Simulation summary

We ran DFT-r2SCAN on BaCuSiTe3 (space group Pc, #7) and found that its bulk modulus is 23 GPa.
We ran DFT-PBEsol on Sc4PSe3 (space group Cmmm, #65) and found that its bulk modulus is 92 GPa.
When CdBeSe2 (space group Pmc21) is calculated with DFT-r2SCAN, the bulk modulus is 62 GPa.
When RbInSbH (space group P3m1, #156) is calculated with DFT-PBEsol, the bulk modulus is 22 GPa.